DFT-r2SCAN run on D023 titanium trialuminide, (101)-oriented surface, top layer a half-occupied layer of Al, then Al, Al and Ti finished: surface energy = 1.9 J/m²
r2SCAN+rVV10 run on Rb4CdBr6 [R-3c], (01-12) surface, ending in half a plane of Rb over Br finished: surface energy = 0.3 J/m²
DFT-r2SCAN run on Mg8Hg3BeS12 [P1], (3-12) surface finished: surface energy = 0.5 J/m²
DFT-r2SCAN run on Ca₂NiIrO₆ [P2₁/c], (102̄)-oriented surface finished: surface energy = 1.3 J/m²
DFT-r2SCAN run on Ba₁₇GaCr₁₂S₃₆ [P1], (110)-oriented surface finished: surface energy = 0.6 J/m²
r2SCAN+rVV10 run on HgGeTe [Imm2], (100)-oriented surface finished: surface energy = 0.3 J/m²
DFT-r2SCAN run on Cs₃BP₂ [C2/c], (001)-oriented surface finished: surface energy = 0.2 J/m²
DFT-r2SCAN run on YSc5In6 [Immm], (011) surface, ending in half a plane of Y over In finished: surface energy = 1.4 J/m²
DFT-r2SCAN run on ramsdellite titanium dioxide [Pnma], (102)-oriented surface finished: surface energy = 0.7 J/m² [expt.: TiO2 (rutile, P42/mnm): mean surface energy 2.2 J/m² (calorimetry)]
DFT-r2SCAN run on CaAu₄Zn₂ [I4/mmm], (110)-oriented surface finished: surface energy = 0.8 J/m²
DFT-r2SCAN run on Fe₂CuGe₂ [Pmma], (001)-oriented surface, top layer a half-occupied layer of Cu, then Fe finished: surface energy = 1.7 J/m²
DFT-r2SCAN run on Ga₁₂Sn₅SiO₃₀ [Amm2], (010)-oriented surface finished: surface energy = 1.2 J/m²